At the r2SCAN+rVV10 level, CdAt (P-3m1, no. 164) shows a mean electron mass of 0.13 m_e. According to PBEsol, Mg2SnSe4 (I-42m, no. 121) has a mean electron mass of 0.22 m_e. According to HLE17, YAB (YAl3B4O12) (R32, no. 155) (at 16 GPa) (remark: doubtful) has a mean electron mass of 3.26 m_e. According to r2SCAN+rVV10, C10H5Cl2NO2 (P-1, no. 2) has a mean electron mass of 11.00 m_e. According to MS-B86bl, LiLuNiPb (F-43m, no. 216) (+0.5% biaxial strain in the (001) plane) (remark: doubtful) has a mean electron mass of 0.61 m_e. At the r2SCAN level, Li5Cu3O6 (P1) shows a mean electron mass of 1.70 m_e. At the r2SCAN level, BaSr3SeTe3 (Amm2, no. 38) (+1% biaxial strain in the (010) plane) (remark: doubtful) shows a mean electron mass of 0.38 m_e. At the PBEsol+D4 level, CsRbAg2S2 (P4mm, no. 99) shows a mean electron mass of 0.21 m_e. According to optB88-vdW, COTe (R3m, no. 160) (+2% uniaxial strain along [11-20]) (remark: doubtful) has a mean electron mass of 1.03 m_e. At the r2SCAN level, CsAgF5 (Immm, no. 71) shows a mean electron mass of 0.15 m_e. According to r2SCAN, TiSn3S7Se (R3m, no. 160) (+2% uniaxial strain along [0001]) has a mean electron mass of 0.57 m_e. At the r2SCAN+U level, Fe2O(SO4)2 (C2/m, no. 12) shows a mean electron mass of 39.00 m_e. At the r2SCAN level, Ba2Ca2ZnCdS6 (Amm2, no. 38) shows a mean electron mass of 0.49 m_e. At the r2SCAN+rVV10 level, Cd4TeSe3 (P-43m) shows a mean electron mass of 0.10 m_e. At the r2SCAN+rVV10 level, Hg3H2As2O8 (C2/c) shows a mean electron mass of 0.71 m_e. At the r2SCAN level, Ho6WO12 (R-3) shows a mean electron mass of 7.40 m_e. At the r2SCAN level, Cs4CdZnSn2 (C2/m, no. 12) shows a mean electron mass of 0.65 m_e. According to r2SCAN+rVV10, RbGeCl2F (P21/m, no. 11) has a mean electron mass of 3.10 m_e. According to PBEsol, ZnInGaTe3S (P1, no. 1) (remark: doubtful) has a mean electron mass of 0.21 m_e. At the PBEsol level, GaAl3PSb3 (Pm, no. 6) shows a mean electron mass of 0.15 m_e. At the PBEsol level, PbCd3S4 (Pm, no. 6) (+2.25% biaxial strain in the (001) plane) shows a mean electron mass of 0.29 m_e. According to r2SCAN, K2AgIn3F12 (R-3m, no. 166) has a mean electron mass of 0.61 m_e. At the r2SCAN level, NiGaCr4S8 (F-43m, no. 216) shows a mean electron mass of 1.10 m_e. According to r2SCAN+rVV10, TlNpBr6 (C2/m) has a mean electron mass of 10.00 m_e.